Computed values

## NbHfSrNaO6 [P42/mmc, #131]
GGA-PBEsol results
configurational energy (F-43m ordering taken as zero): 5.813 meV per atom